Calculated properties

* rhombohedral TiHfC₂ [R3̄m]: r2SCAN meta-GGA average DOS within approximately ±0.2 eV of the Fermi level 0.129 states/eV per atom, orientationally averaged unscreened plasma frequency 3.741 eV, basal-plane Drude plasma energy ħω_p 3.697 eV, ħω_p,c 3.827 eV, (ρλ)_avg over directions 25.34 10⁻¹⁶ Ω m², ρ0λ within the basal plane 26.15 10⁻¹⁶ Ω m²
* monoclinic molybdenum diphosphide (MoP₂) [C2/m], -3% biaxial strain in the (001) plane: AM05 (remark: doubtful: the average over energy may be far from the value at the Fermi level itself, and can even change the other way) average DOS within approximately ±0.2 eV of the Fermi level 0.213 states/eV per atom
* rhombohedral YAgSe₂ [R3̄m]: r2SCAN+SOC Eg (r2SCAN+SOC) 1.74 eV
* monoclinic ZnFeSi₂O₆ [C2/c], at 600 K: r2SCAN+U median group speed of heat-carrying modes in the direction of poorest heat conduction 2.4 km s⁻¹, κ-weighted median phonon lifetime for transport along the least conductive direction 4.7 ps
* orthorhombic Li₂CuBrCl₂ [Cmc2₁]: HSE06 hybrid DFT calculated VBM–CBM gap 4.21 eV
* Ga2SeS2 [Imm2]: HSE06+SOC a-axis electrical conductivity per relaxation time σ/τ of the undoped material at 900 K 0.00035 ×10¹⁸ per Ω m s, relaxation-time-normalized electrical conductivity of the undoped crystal parallel to the b axis at 900 K 0.00011 ×10¹⁸ per Ω m s, σc/τ (undoped, 900 K) 0.00017 ×10¹⁸ per Ω m s
* Mg2Au9 [C2/m]: r2SCAN meta-GGA compression modulus 135 GPa
* tetragonal BaMg₂Ag₄ [I4/mmm], neutral H interstitial (Hᵢ), 28-atom cell: HSE06 hybrid DFT average DOS within approximately ±0.4 eV of the Fermi level 0.327 states/eV per atom